The (113) surface of La2CuGe6 (Amm2) (ending in 3 Ge over 2 La) was studied in DFT-r2SCAN, where its work function equals 3.5 eV.
Within HSE06+BSE, CHCl3 (P63) (at 8 GPa) is found to have a binding energy of the lowest direct exciton of 1.422 eV, an energy of the lowest bright exciton of 5.372 eV and a refractive index at 589 nm with excitons of 1.988.
Within WC, orthorhombic Nb-Ga compound Nb5Ga (Cmmm, no. 65) (remark: doubtful: it includes the strain energy of another functional's geometry) is found to have a formation energy of -0.1 eV per atom.
Within DFT-r2SCAN, monoclinic In3HfF7 (indium hafnium fluoride) (Cm, no. 8) is found to have a powder d of 5.78 pm/V, a largest d with pump and harmonic polarised alike of 13.2 pm/V and a Miller ratio of 0.405 pm/V.
triclinic C15H22O3 (P1, no. 1) was studied in r2SCAN+rVV10, where its bulk modulus equals 12 GPa.
hexagonal TiVAlN (titanium vanadium aluminum nitride) (P-6m2, no. 187) was studied in PET-MAD-S 1.6 (machine-learned potential), where its lowest optical phonon at the zone centre (negative if imaginary) equals 101.9 cm⁻¹.
Within r2SCAN + SOC, vacancy-ordered double perovskite rubidium hexabromostannate (Fm-3m, no. 225) is found to have a undoped Seebeck coefficient (900 K) of -565 μV/K.
Within r2SCAN+U, tetragonal BaU4O10 (barium uranium oxide) (I4/mmm, no. 139) is found to have a permittivity at 633 nm (ε1) of 4.9 and a permittivity at 633 nm (ε2) of 0.87.
Within DFT-r2SCAN, trigonal Ti6ON (P-31c, no. 163) is found to have an interband ε2 (0.5 eV) of 42, an interband ε2 (0.75 eV) of 47, an interband ε2 (1 eV) of 33, an interband ε2 (1.25 eV) of 27, an interband ε2 (1.5 eV) of 30 and an interband ε2 (2 eV) of 22.
orthorhombic Sr-Rh-Ir-Al compound Sr2RhIrAl4 (Amm2, no. 38) was studied in DFT-r2SCAN, where its interband ε2 (3 eV) equals 6.4 and its interband ε2 (5 eV) equals 5.0.
Within DFT-r2SCAN, Pd2PtSn2 (Cmc21) is found to have an interband ε2 (3 eV) of 11 and an interband ε2 (5 eV) of 8.2.
Within MVS, W2Rh3Zn (P4/mmm) is found to have a calculated band gap of 0.0 eV.
Within r2SCAN+rVV10, monoclinic AsS2 (P21, no. 4) is found to have a density of 3.39 g/cm³, an energy above competing phases of 18 meV/atom and a cohesive energy of 3.20 eV/atom.
Rb2ThCl6 (P21/c) was studied in r2SCAN+rVV10, where its band centre from the valence band top (filled shells, Cl 3p) equals -0.79 eV.
Within r2SCAN+rVV10 with HSE06 band edges, interstitial Ca in Ca2SiSe4 (Pnma) (remark: further charges may be stable) is found to have a zero phonon line (hole capture at charge 0) of 2.38 eV, a relaxation energy (hole capture at charge 0) of 0.79 eV, a mean phonon energy (hole capture at charge 0) of 20 meV, a lower bound on the Huang Rhys factor (hole capture at charge 0) of 40.3, a classical barrier to nonradiative capture (hole capture at charge 0) of 0.81 eV and an emission peak if radiative (hole capture at charge 0) of 1.60 eV.
Within PET-OMAD-S (machine-learned potential), tetragonal YGe2 (yttrium germanide) (I4/mmm, no. 139) is found to have a lowest optical phonon at the zone centre (negative if imaginary) of 109.8 cm⁻¹.
rhombohedral CsLa7Al4Ge4As2Te2 (R-3m, no. 166) was studied in r2SCAN+rVV10, where its bulk modulus equals 60 GPa.
Within DFT-r2SCAN, a tetragonal Sr4OF6(111) slab (P42/nmc, no. 137) is found to have a surface energy of 0.7 J/m².
Within r2SCAN + SOC, orthorhombic BaCoO2Cl (Cmcm, no. 63) is found to have an orbital moments (spins along c, Co) of 0.093 μB and an orbital moments (spins along a, Co) of 0.090 μB.
Within mBEEF, rhombohedral CdZnSeTe (R3m, no. 160) is found to have a volume of 29 Å³ per atom.
Within DFT-r2SCAN, Sr3Si8P14 (P21/c) is found to have a hole mass (along c) of 0.37 m_e, a hole mass (along b) of 0.39 m_e and a hole mass (normal to the bc plane) of 5.3 m_e.
P21/m NbSe3(001) on Fddd Sc2Te3(001) was studied in r2SCAN+rVV10, where its shortest distance across equals 2.65 Å and its interface dipole equals -0.0351 eV.
O replacing P (O_P) in pyrite-type platinum diphosphide (under the most favorable growth conditions for the defect) was studied in r2SCAN with HSE06 band edges (remark: further charges may be stable), where its formation energy with Fermi level at valence band top (charge +1) equals 1.07 eV, its formation energy with Fermi level at valence band top (charge 0) equals 1.94 eV, its formation energy with Fermi level at valence band top (charge -1) equals 3.08 eV and its formation energy with Fermi level at valence band top (charge -3) equals 6.48 eV.
monoclinic Ca3S2BrCl (Cm, no. 8) was studied in DFT-PBEsol, where its elastic Debye temperature equals 296.3 K.